With GGA-PBEsol, we obtain for the zinc gallium tin nitride ZnGa<sub>2</sub>SnN<sub>4</sub> (Pmm2) a unit-cell volume of 99.28 Å³ and a number of formula units Z of 1.